Computed values

| formula | symmetry | theory | result |
|---|---|---|---|
| BiTaO4 | Cm | r²SCAN-L | conventional cell volume 184.0 Å³; number of atoms in the cell 12 |
| As1 Co1 Ni1 | P4/nmm | r2SCAN | conventional cell volume (6 atoms) 73.02 Å³; volume per atom 12.17 Å³ |
| rock-salt BaSe | Fm-3m | PBEsol, at 300 K with vibrations, on the crystal relaxed again in that | conventional cell volume 284.4 Å³; number of formula units Z 4 |
| Li3 P2 Pr1 | P-3m1 | r2SCAN | conventional cell volume (Z = 1) 104.5 Å³ |
| Bi1 Pt2 Sn1 | Pmmn | r2SCAN | conventional cell volume (8 atoms) 173.3 Å³ |
| Ga1 Mn2 Ni9 | P4/mmm | r2SCAN | conventional cell volume 133.4 Å³; number of formula units Z 1 |
| In3GaSb2 | P-3m1 | rSCAN | conventional cell volume 156.9 Å³; number of formula units Z 1 |
| Ca3MgGa2 | P4/mmm | r2SCAN | conventional cell volume (6 atoms) 158.6 Å³; volume per atom 26.44 Å³ |
| Nb1 P1 S2 Sr1 | P4/mmm | SevenNet-l3i5 (machine-learned potential) | conventional cell volume (5 atoms) 115.4 Å³ |
| PaCmO4 | R-3m | r2SCAN | conventional cell volume (hexagonal axes, 18 atoms) 245.3 Å³; volume per atom 13.63 Å³ |
| Ca1 Ni5 Sc4 | P4/mmm | r2SCAN | conventional cell volume (10 atoms) 163.5 Å³; volume per atom 16.35 Å³ |
| face-centered cubic iridium | - | MACE-MPA-0 (machine-learned potential) | conventional cell volume (4 atoms) 57.37 Å³ |